Calculated properties

Within r2SCAN+rVV10, Bi1 La2 S1 (#166) is found to have a plasma frequency of 3.19 eV, a rms Fermi velocity of 4.78 ×10⁵ m/s, a resistivity times mean free path of 23.8 ×10⁻¹⁶ Ω m², a lowest plasma frequency of 3.12 eV, a highest plasma frequency of 3.23 eV and a resistivity times mean free path along best axis of 23.5 ×10⁻¹⁶ Ω m².
Ge1 Mg1 Te2 (#186) was studied in DSH, where its calculated band gap equals 1.60 eV.
Within r2SCAN, Au1 B1 Ba2 Pd6 (#166) is found to have a colour CIELAB (L*) of 78, a colour CIELAB (a*) of 1, a colour CIELAB (b*) of 2 and a colour CIELAB (C*) of 2.
Within r2SCAN, Sn6 Ta6 Y1 (#191) is found to have a states at the Fermi level of 0.16 per eV per atom.
In1 N1 Sc2 Y1 (#123) was studied in LDA, where its lowest optical phonon at the zone centre (negative if imaginary) equals 113.0 cm⁻¹.
Al2 Ge1 Mn3 (#65) was studied in r2SCAN, where its magnetic moment equals 0.00 μB/atom.
As2 Ni4 Sb1 Sr1 (#123) was studied in r2SCAN, where its nearest neighbours (Ni–As) equals 2.31 Å, its nearest neighbours (Ni–Sb) equals 2.54 Å and its nearest neighbours (Sr–As) equals 3.29 Å.
Within r2SCAN+D3(BJ)-ATM+SOC, Ir1 Mg2 Rh1 Zn4 (#38) is found to have a density of states within about 0.2 eV of the Fermi level of 0.314 states/eV per atom.
F on O's site next to Nb on Hf's site in monoclinic HfO2 (P21/c) was studied in r2SCAN, where its transition level above valence band (+2/+1) equals 2.81 eV and its transition level above valence band (+1/0) equals 3.36 eV.
Within r2SCAN+rVV10, Fm-3m LaTe(100) on Amm2 La4O4Se3(110) (remark: this method failed a lab check: work of separation) is found to have a work of separation of 1.60 J/m².
Within HSE06, Ce1 Lu1 Se2 (#166) is found to have a calculated band gap of 0.00 eV.
Pd₅B₂ (100)/RbNdS₂ (10-14) was studied in r2SCAN+rVV10, where its shortest distance across equals 2.39 Å and its interface dipole equals 1.65 eV.